Simulation summary

sulvanite-type copper tantalum sulfide; DFT (r2SCAN); magnetic moment: 0.00 μB per formula unit
Han purple (BaCuSi₂O₆) (I4/m); DFT (r2SCAN); magnetic moment: 0.00 μB per formula unit
Y2MgSe4 (Fd-3m); r2SCAN+rVV10; magnetic moment: 0.00 μB per formula unit
Na₂LiF₃ (C2/c); DFT-PBEsol; magnetic moment: 0.00 μB per formula unit
MnLi₂SiTe₄ (I-42m); PBEsol+SOC (remark: another spin order may be lower); magnetic moment: 4.99 μB per formula unit
KNiIO6 (P312); r2SCAN+U; magnetic moment: 0.00 μB per formula unit
GdSc2ZnN (P4/mmm); LDA (VWN) (remark: another spin order may be lower); magnetic moment: 7.39 μB per formula unit
zirconyl oxalate (ZrO(C₂O₄)) (P-1); r2SCAN+rVV10; magnetic moment: 0.00 μB per formula unit
vanadium disulfide (VS₂) (Imma); PBE+D3(BJ) (remark: another spin order may be lower); magnetic moment: 0.99 μB per formula unit
Sr₂VCl₆ (P2₁/c); DFT (r2SCAN) (remark: the magnetic order is undecided); magnetic moment: 3.00 μB per formula unit
Bi₂TiAlO₆ (Amm2); DFT-PBE; magnetic moment: 0.48 μB per formula unit
LaIrNiAs₂ (P3₂21); DFT-PBE; magnetic moment: 0.00 μB per formula unit
VBrCl (P3m1); PBEsol+SOC (remark: not the ground state); magnetic moment: 3.00 μB per formula unit
TmPtSn (P-62m); DFT (r2SCAN) (remark: 4f moments left out); magnetic moment: 0.00 μB per formula unit
Li2CdAl2Te5 (P3m1); HSEsol; magnetic moment: 0.00 μB per formula unit
GdNiAl4 (Cmcm); DFT (r2SCAN); magnetic moment: 0.00 μB per formula unit